Crystal & Symmetry & System & Method & Mean surface energy γ [J m⁻²] & Isotropic part of the mean tensile surface stress [N/m] \\
\hline
rhombohedral Sc4Ir3Zn & R-3m & (10-11) facet, top layer Sc, then Ir, Sc, Ir, Sc and Ir and, on the other side, top layer Zn, then Sc & r²SCAN & 1.75 & 1.3 \\